compound & space group & method & result \\
\hline
B1 scandium(III) nitride & - & PBEsol & unit cell volume (Z = 4) 89.08 Å³ \\
Nb$_4$PdIn & Cmmm, #65 & PBEsol & volume of the conventional unit cell (12 atoms) 208.2 Å³; volume per atom 17.35 Å³ \\
palladium monosilicide & F$\bar{4}$3m, #216 & LDA & cell volume (8 atoms) 153.2 Å³; volume per atom 19.14 Å³ \\
Ti$_2$V$_4$O$_9$ & P$\bar{3}$c1, #165 & r²SCAN+U & unit cell volume (Z = 2) 309.0 Å³; volume per atom 10.30 Å³ \\
Sc2CO & I41/amd & r²SCAN & unit cell volume 190.9 Å³; number of atoms in the cell 16; volume per atom 11.93 Å³ \\
ScBiMn2O6 & R3 & PBEsol & cell volume (hexagonal axes, Z = 3) 340.6 Å³; volume per atom 11.35 Å³ \\
Tl5Rh2Cl12 & C2/m & r²SCAN+rVV10 & unit cell volume 963.3 Å³; number of atoms in the cell 38 \\
NiCu$_2$ZnSb$_2$ & R3m, #160 & r²SCAN & volume of the unit cell (hexagonal axes) 307.6 Å³; number of atoms in the cell 18 \\
NaCaLuH$_6$ & P$\bar{6}$, #174 & r²SCAN+SOC & volume of the unit cell 96.64 Å³; number of formula units Z 1 \\
NaAl$_{26}$B$_{54}$ & P6/mmm, #191 & r²SCAN & cell volume V 686.9 Å³; number of atoms in the cell 81; volume per atom 8.480 Å³ \\
RbNdIn$_2$I$_6$ & R3, #146 & r²SCAN+rVV10 & unit cell volume (hexagonal axes) 1406 Å³; number of formula units Z 3 \\
MgLi$_2$ & Fd$\bar{3}$m, #227 & r²SCAN & unit cell volume 480.2 Å³; number of formula units Z 8 \\